Compound, Symmetry, Method, Result
NiSn, "P6/mmm, no. 191", r2SCAN, worst-axis resistivity scaling figure of merit ρ0 × λ 15.5 ×10⁻¹⁶ Ω m²
Hf3MoMn8, "P1, no. 1", r2SCAN, worst-axis resistivity scaling figure of merit ρ0 × λ 35.2 ×10⁻¹⁶ Ω m²; transport spin polarization 6 %
ScPd5Al2, I4/mmm, r2SCAN, worst-axis resistivity scaling figure of merit ρ0 × λ 33.3 ×10⁻¹⁶ Ω m²
ScAgIn, P63/mmc, r2SCAN, worst-axis resistivity scaling figure of merit ρ0 × λ 18.1 ×10⁻¹⁶ Ω m²; transport spin polarization 0.0 %
BaSr3Pd, Cmmm, r2SCAN+rVV10, worst-axis resistivity scaling figure of merit ρ0 × λ 64.4 ×10⁻¹⁶ Ω m²
Mg4Pd3Cu, "R-3m, no. 166", r2SCAN, worst-axis resistivity scaling figure of merit ρ0 × λ 9.54 ×10⁻¹⁶ Ω m²
Ca2IrPdP2, "Pmc21, no. 26", r2SCAN, worst-axis resistivity scaling figure of merit ρ0 × λ 31.6 ×10⁻¹⁶ Ω m²
Zr5Pt3, "P63/mcm, no. 193", r2SCAN, worst-axis resistivity scaling figure of merit ρ0 × λ 30.2 ×10⁻¹⁶ Ω m²
CuInTiTe3, "P21/m, no. 11", r2SCAN+rVV10, worst-axis resistivity scaling figure of merit ρ0 × λ 776 ×10⁻¹⁶ Ω m²
Ir3Zn, "C2/m, no. 12", r2SCAN, worst-axis resistivity scaling figure of merit ρ0 × λ 18.4 ×10⁻¹⁶ Ω m²
Ag8Zn4Ga, "C2/m, no. 12", r2SCAN, worst-axis resistivity scaling figure of merit ρ0 × λ 11.2 ×10⁻¹⁶ Ω m²
Y2Pt3Si5, "Ibam, no. 72", r2SCAN, worst-axis resistivity scaling figure of merit ρ0 × λ 53.4 ×10⁻¹⁶ Ω m²